Simulation summary

Within r²SCAN+rVV10 and r²SCAN, BaAg2HfSe4 (I222, orthorhombic) is found to have a wavenumber ν̃ of the most intense IR line of 235 cm⁻¹, an IR intensity of the most intense mode of 208 km/mol, a sum of IR intensities of 1116 km/mol and a highest LO frequency of the IR-active modes of 251 cm⁻¹. InGaTe3 (Cc, monoclinic) was studied in r²SCAN+rVV10 and r²SCAN, where its wavenumber ν̃ of the most intense IR line equals 171 cm⁻¹, its IR intensity of the most intense mode equals 138 km/mol, its sum of IR intensities equals 740 km/mol and its highest LO frequency of the IR-active modes equals 228 cm⁻¹. Within r²SCAN, kesterite-type Cu2ZnGeS4 is found to have a wavenumber ν̃ of the most intense IR line of 359 cm⁻¹, an IR intensity of the most intense mode of 486 km/mol, a sum of IR intensities of 1706 km/mol and a highest LO frequency of the IR-active modes of 387 cm⁻¹. Within r²SCAN, chalcopyrite CdSiAs2 is found to have a wavenumber ν̃ of the most intense IR line of 386 cm⁻¹, an IR intensity of the most intense mode of 454 km/mol, a sum of IR intensities of 902 km/mol and a highest LO frequency of the IR-active modes of 399 cm⁻¹. Ag4AlF7 (C2/m, monoclinic) was studied in r²SCAN, where its wavenumber ν̃ of the most intense IR line equals 311 cm⁻¹, its IR intensity of the most intense mode equals 702 km/mol, its sum of IR intensities equals 2811 km/mol and its highest LO frequency of the IR-active modes equals 684 cm⁻¹. Within r²SCAN, Mg6HfO8 (Fm-3m, cubic) is found to have a wavenumber ν̃ of the most intense IR line of 342 cm⁻¹, an IR intensity of the most intense mode of 8152 km/mol, a sum of IR intensities of 9504 km/mol and a highest LO frequency of the IR-active modes of 698 cm⁻¹. MgTe2O5 (Pbcn, orthorhombic) was studied in r²SCAN, where its wavenumber ν̃ of the most intense IR line equals 404 cm⁻¹, its IR intensity of the most intense mode equals 985 km/mol, its sum of IR intensities equals 6608 km/mol and its highest LO frequency of the IR-active modes equals 805 cm⁻¹. Within r²SCAN+U+rVV10 and HSE06, TlFeBr4 (Pnna, orthorhombic) is found to have a wavenumber ν̃ of the most intense IR line of 277 cm⁻¹, an IR intensity of the most intense mode of 180 km/mol, a sum of IR intensities of 616 km/mol and a highest LO frequency of the IR-active modes of 310 cm⁻¹. Within r²SCAN, KBe2(BO3)F2 (R32, rhombohedral) is found to have a wavenumber ν̃ of the most intense IR line of 1312 cm⁻¹, an IR intensity of the most intense mode of 2027 km/mol, a sum of IR intensities of 5530 km/mol and a highest LO frequency of the IR-active modes of 1412 cm⁻¹. Within r²SCAN+rVV10 and HSE06, Cu(IO3)2 (P21/m, monoclinic) is found to have a wavenumber ν̃ of the most intense IR line of 658 cm⁻¹, an IR intensity of the most intense mode of 1992 km/mol, a sum of IR intensities of 6352 km/mol and a highest LO frequency of the IR-active modes of 847 cm⁻¹. KGd2CuSe4 (Cmcm) was studied in r²SCAN+rVV10 and PBEsol, where its wavenumber ν̃ of the most intense IR line equals 167 cm⁻¹, its IR intensity of the most intense mode equals 344 km/mol, its sum of IR intensities equals 1690 km/mol and its highest LO frequency of the IR-active modes equals 214 cm⁻¹. Mn2VF6 (P42/mnm, tetragonal) was studied in r²SCAN+U and HSE06, where its wavenumber ν̃ of the most intense IR line equals 395 cm⁻¹, its IR intensity of the most intense mode equals 945 km/mol, its sum of IR intensities equals 2175 km/mol and its highest LO frequency of the IR-active modes equals 519 cm⁻¹. Within r²SCAN+U and HSE06, Rb2FeF5 (Pnma) is found to have a wavenumber ν̃ of the most intense IR line of 470 cm⁻¹, an IR intensity of the most intense mode of 330 km/mol, a sum of IR intensities of 1817 km/mol and a highest LO frequency of the IR-active modes of 568 cm⁻¹. Within r²SCAN and HSE06, CaPdIrO6 (P-31c, trigonal) is found to have a wavenumber ν̃ of the most intense IR line of 508 cm⁻¹, an IR intensity of the most intense mode of 5362 km/mol, a sum of IR intensities of 8840 km/mol and a highest LO frequency of the IR-active modes of 685 cm⁻¹. Within r²SCAN, CaMgO2 (Pmmn, orthorhombic) is found to have a wavenumber ν̃ of the most intense IR line of 327 cm⁻¹, an IR intensity of the most intense mode of 818 km/mol, a sum of IR intensities of 2675 km/mol and a highest LO frequency of the IR-active modes of 656 cm⁻¹. Sn2SeS3 (P-1, triclinic) was studied in r²SCAN+rVV10 and r²SCAN, where its wavenumber ν̃ of the most intense IR line equals 199 cm⁻¹, its IR intensity of the most intense mode equals 689 km/mol, its sum of IR intensities equals 2186 km/mol and its highest LO frequency of the IR-active modes equals 343 cm⁻¹. Within r²SCAN, LiCa3SbO6 (R-3c, rhombohedral) is found to have a wavenumber ν̃ of the most intense IR line of 240 cm⁻¹, an IR intensity of the most intense mode of 1501 km/mol, a sum of IR intensities of 7331 km/mol and a highest LO frequency of the IR-active modes of 728 cm⁻¹. alpha-ZnMoO4 was studied in r²SCAN, where its wavenumber ν̃ of the most intense IR line equals 739 cm⁻¹, its IR intensity of the most intense mode equals 775 km/mol, its sum of IR intensities equals 4096 km/mol and its highest LO frequency of the IR-active modes equals 1004 cm⁻¹. Within r²SCAN, K2ZnF4 (I4/mmm, tetragonal) is found to have a wavenumber ν̃ of the most intense IR line of 196 cm⁻¹, an IR intensity of the most intense mode of 380 km/mol, a sum of IR intensities of 1264 km/mol and a highest LO frequency of the IR-active modes of 478 cm⁻¹. Within r²SCAN+rVV10 and r²SCAN, Sr(PF6)2 (P-4m2, tetragonal) is found to have a wavenumber ν̃ of the most intense IR line of 815 cm⁻¹, an IR intensity of the most intense mode of 1770 km/mol, a sum of IR intensities of 4212 km/mol and a highest LO frequency of the IR-active modes of 970 cm⁻¹. ScCrN2 (R-3m) was studied in r²SCAN and HSE06, where its wavenumber ν̃ of the most intense IR line equals 490 cm⁻¹, its IR intensity of the most intense mode equals 3888 km/mol, its sum of IR intensities equals 6161 km/mol and its highest LO frequency of the IR-active modes equals 718 cm⁻¹. Within r²SCAN, Rb2ThSi3O9 (P63/m, hexagonal) is found to have a wavenumber ν̃ of the most intense IR line of 966 cm⁻¹, an IR intensity of the most intense mode of 3466 km/mol, a sum of IR intensities of 11349 km/mol and a highest LO frequency of the IR-active modes of 1100 cm⁻¹. MgTiO(BO3) (P21/c, monoclinic) was studied in r²SCAN+U and HSE06, where its wavenumber ν̃ of the most intense IR line equals 1145 cm⁻¹, its IR intensity of the most intense mode equals 1303 km/mol, its sum of IR intensities equals 6084 km/mol and its highest LO frequency of the IR-active modes equals 1468 cm⁻¹. Within r²SCAN+rVV10 and HSE06, C16H8Cl2N6NiO4 (P-1, triclinic) is found to have a wavenumber ν̃ of the most intense IR line of 3428 cm⁻¹, an IR intensity of the most intense mode of 3581 km/mol, a sum of IR intensities of 11802 km/mol and a highest LO frequency of the IR-active modes of 3446 cm⁻¹. Within r²SCAN+U and HSE06, SrMn2(P2O7)2 (P-1) is found to have a wavenumber ν̃ of the most intense IR line of 933 cm⁻¹, an IR intensity of the most intense mode of 2650 km/mol, a sum of IR intensities of 19263 km/mol and a highest LO frequency of the IR-active modes of 1262 cm⁻¹. Rb2Co3S4 (Ibam, orthorhombic) was studied in r²SCAN and HSE06, where its wavenumber ν̃ of the most intense IR line equals 308 cm⁻¹, its IR intensity of the most intense mode equals 593 km/mol, its sum of IR intensities equals 1947 km/mol and its highest LO frequency of the IR-active modes equals 356 cm⁻¹. CsNdZnTe3 (Cmcm, orthorhombic) was studied in r²SCAN+rVV10 and r²SCAN, where its wavenumber ν̃ of the most intense IR line equals 105 cm⁻¹, its IR intensity of the most intense mode equals 247 km/mol, its sum of IR intensities equals 894 km/mol and its highest LO frequency of the IR-active modes equals 193 cm⁻¹. Within r²SCAN and HSE06, Cu2MoO5 (C2/m) is found to have a wavenumber ν̃ of the most intense IR line of 878 cm⁻¹, an IR intensity of the most intense mode of 1197 km/mol, a sum of IR intensities of 5346 km/mol and a highest LO frequency of the IR-active modes of 1002 cm⁻¹. GdBO3 (C2/c, monoclinic) was studied in r²SCAN and HSE06, where its wavenumber ν̃ of the most intense IR line equals 990 cm⁻¹, its IR intensity of the most intense mode equals 1381 km/mol, its sum of IR intensities equals 4732 km/mol and its highest LO frequency of the IR-active modes equals 1186 cm⁻¹. Within r²SCAN, SmCuW2O8 (P-1, triclinic) is found to have a wavenumber ν̃ of the most intense IR line of 589 cm⁻¹, an IR intensity of the most intense mode of 1392 km/mol, a sum of IR intensities of 10188 km/mol and a highest LO frequency of the IR-active modes of 956 cm⁻¹. Within r²SCAN, Al3BC (P63/mmc, hexagonal) is found to have a wavenumber ν̃ of the most intense IR line of 608 cm⁻¹, an IR intensity of the most intense mode of 3730 km/mol, a sum of IR intensities of 9451 km/mol and a highest LO frequency of the IR-active modes of 831 cm⁻¹. YAgSe2 (P-421m) was studied in r²SCAN, where its wavenumber ν̃ of the most intense IR line equals 147 cm⁻¹, its IR intensity of the most intense mode equals 379 km/mol, its sum of IR intensities equals 1194 km/mol and its highest LO frequency of the IR-active modes equals 227 cm⁻¹.